β-YPS (#12) was studied in DFT (r2SCAN), where its unit cell volume equals 286.8 Å³ and its number of atoms in the cell equals 22. Within r²SCAN+SOC, K₄AuCl₃ (#221) is found to have a unit cell volume (8 atoms) of 261.5 Å³.